DFT results

formula	functional	energy relative to the initial configuration [eV]
Si: silicon with 2 O and 1 S added, and 1 Si removed, in charge state +2, structure 6b3042	PBEsol	0.55